DFT results

According to r2SCAN, Cs2NaRuF6 (Fm-3m) has an absolute value of the nuclear quadrupole coupling constant of sodium of 0.669 MHz, a highest pure quadrupole resonance frequency of sodium of 0.335 MHz, an electric field gradient V_zz at Ru of -23.6 ×10²¹ V/m², a ruthenium electric field gradient (EFG) asymmetry parameter of 0.00, an absolute value of the nuclear quadrupole coupling constant of ruthenium of 263 MHz and a highest pure quadrupole resonance frequency of ruthenium of 78.9 MHz.
According to r²SCAN+U+rVV10, CuF2·2H2O (C2/m) has an absolute value of the nuclear quadrupole coupling constant of oxygen of 9.71 MHz, a highest pure quadrupole resonance frequency of oxygen of 2.81 MHz, an electric field gradient V_zz at H of 3.30 ×10²¹ V/m², a hydrogen electric field gradient (EFG) asymmetry parameter of 0.17, an absolute value of the nuclear quadrupole coupling constant of hydrogen of 0.228 MHz and a highest pure quadrupole resonance frequency of hydrogen of 0.180 MHz.